{"compound": "Tl3UCl7", "space_group": "P1", "method": "HSE06 hybrid DFT", "calculated least direct gap [eV]": 3.00}
{"compound": "TiGa2", "space_group": "I4_1/amd", "system": "(001) facet", "method": "r2SCAN meta-GGA", "surface energy [J/m2]": 1.36}
{"compound": "CdBe7S5Se3", "space_group": "P3m1", "system": "+0.5% biaxial strain in the (0001) plane", "method": "DFT (PBEsol)", "lowest optical phonon at the zone centre (negative if imaginary) [cm⁻¹]": 38.17, "mean electronic relative permittivity": 5.846, "long-wavelength refractive index (mean over directions)": 2.418, "birefringence (extraordinary less ordinary index)": 0.052}
{"compound": "LaIrCu4", "space_group": "Cmmm", "method": "r2SCAN meta-GGA", "field gradient Vzz (La) [×10²¹ V/m²]": -9.85, "field gradient's asymmetry (La)": 0.47, "quadrupole coupling size (La) [MHz]": 49.1, "highest NQR line (La) [MHz]": 10.3}